Computed values

compound	space group	method	result
Cd<sub>7</sub>Pt	Fm-3m, #225	SevenNet-l3i5 (machine-learned potential)	unit cell volume 652.7 Å³; number of formula units Z 4
SeO<sub>2</sub> (selenious anhydride)	Fm-3m, #225	MACE-MPA-0+D3(BJ) (machine-learned potential)	volume of the unit cell 135.5 Å³; number of atoms in the cell 12; volume per atom 11.29 Å³
Mo<sub>2</sub>WSn<sub>2</sub>S<sub>10</sub>	Cm, #8	r²SCAN+D3(BJ)	unit cell volume (Z = 2) 601.3 Å³
NbB<sub>2</sub> (niobium diboride)	Pmmn, #59	HSE06	volume of the conventional unit cell 62.73 Å³; number of formula units Z 2
MnCrOF2	P1	r²SCAN+U	volume of the conventional unit cell 517.2 Å³; number of atoms in the cell 40
SbPSe	Immm	r2SCAN	conventional cell volume 285.7 Å³; number of atoms in the cell 12
Heusler SnCo<sub>2</sub>Ti	Fm-3m, #225	r2SCAN	cell volume V (Z = 4) 222.2 Å³
Bi<sub>4</sub>SnS<sub>7</sub>	P-3m1, #164	r²SCAN+rVV10	volume of the conventional unit cell 310.2 Å³; number of atoms in the cell 12